Simulation summary

C6H4B2Cl6N2Se (space group C2/c, monoclinic) / r²SCAN+rVV10 / cell volume (84 atoms) 1322 Å³ / volume per atom 15.74 Å³
Cs2PO3 (space group C2/m, monoclinic) / r²SCAN / cell volume 560.4 Å³ / number of formula units Z 4
In4BiN3 (space group P-43m) / LDA / cell volume V (8 atoms) 152.9 Å³ / volume per atom 19.12 Å³
Cu5Ta4O12 (space group C2/m) / r²SCAN / unit cell volume 566.2 Å³ / number of atoms in the cell 42
InS (space group I4/mmm, tetragonal) / r²SCAN+D3(BJ) / unit cell volume (8 atoms) 175.9 Å³ / volume per atom 21.98 Å³
face-centered cubic Pt / GFN1-xTB (tight binding) / volume of the conventional unit cell 69.19 Å³ / number of atoms in the cell 4
HfPtSn2S8 (space group C2/m, monoclinic) / r²SCAN / unit cell volume 546.8 Å³ / number of atoms in the cell 24
Li2TlI3 (space group P-4m2, tetragonal) / GGA-PBEsol / unit cell volume (Z = 1) 197.2 Å³
MgAu7Al2 (space group I4/mmm) / r²SCAN / conventional cell volume 358.4 Å³ / number of formula units Z 2
Nb4Ir4Ga2BiSb (space group I-4) / r²SCAN+rVV10 / cell volume V (24 atoms) 458.0 Å³
Sc2SnN (space group R-3m, rhombohedral) / SevenNet-l3i5 (machine-learned potential) / unit cell volume (hexagonal axes) 208.4 Å³ / number of atoms in the cell 12
Na4TeI2 (space group I4/mmm) / r²SCAN+rVV10 / conventional cell volume (Z = 2) 464.9 Å³ / volume per atom 33.21 Å³